| Crystal | Space group | Theory | Remark | Result |
|---|---|---|---|---|
| orthorhombic CBr₂Se₄ | Pna2₁, orthorhombic | PET-OMat-S+D3(BJ) (machine-learned potential) | - | unit cell volume 741.4 Å³; number of formula units Z 4; volume per atom 26.48 Å³ |
| trigonal Ta₂Li₂SeS₃ | P3m1, trigonal | r²SCAN | - | cell volume 129.9 Å³; number of formula units Z 1 |
| rhombohedral Co₉V₂Ti | R3m, rhombohedral | GGA-PBE | - | volume of the unit cell (hexagonal axes, Z = 3) 396.7 Å³ |
| Ir4Sb4Te3S | R3 | HSE06 | - | volume of the conventional unit cell (hexagonal axes) 759.5 Å³; number of formula units Z 3; volume per atom 21.10 Å³ |
| Al7Ge2Si7 | P3m1 | GGA-PBEsol | - | conventional cell volume (Z = 1) 352.7 Å³; volume per atom 22.04 Å³ |
| Ag3Cd | Pnnm | GGA-PBE | - | unit cell volume (8 atoms) 150.5 Å³ |
| hexagonal Ru₅Mo | P-6m2, hexagonal | PET-MAD-S 1.6 (machine-learned potential) | - | unit cell volume (6 atoms) 83.19 Å³ |
| B2 AgSc | Pm-3m, cubic | GGA-PBE | - | volume of the conventional unit cell (Z = 1) 40.60 Å³; volume per atom 20.30 Å³ |
| tetragonal ZnPdTi₂ | P4/mmm, tetragonal | PET-OMAD-S (machine-learned potential) | doubtful: it relaxed to a cell whose proportions differ from the given one's by over 8% | unit cell volume (Z = 1) 60.31 Å³; volume per atom 15.08 Å³ |
| rhombohedral GaHgPdBa | R3m, rhombohedral | WC | - | cell volume V (hexagonal axes) 303.1 Å³; number of formula units Z 3 |
| rhombohedral Pd₃Rb₂Te₄ | R-3m, rhombohedral | r²SCAN | - | conventional cell volume (hexagonal axes) 923.7 Å³; number of atoms in the cell 27; volume per atom 34.21 Å³ |
| monoclinic Ga₂InBP₄ | Pm, monoclinic | MACE-MPA-0 (machine-learned potential) | - | volume of the conventional unit cell 158.0 Å³; number of atoms in the cell 8; volume per atom 19.76 Å³ |
| EuGe2-type strontium digermanide | - | r²SCAN | - | conventional cell volume 76.11 Å³; number of atoms in the cell 3 |
| orthorhombic Li₂RbCsCl₄ | Amm2, orthorhombic | MS1 | - | unit cell volume 459.9 Å³; number of formula units Z 2; volume per atom 28.75 Å³ |
| YAu2As2 | P-3m1 | LAK | - | unit cell volume 112.8 Å³; number of formula units Z 1 |
| thortveitite-type cadmium diarsenate | - | GGA-PBEsol | - | unit cell volume 305.4 Å³; number of formula units Z 2 |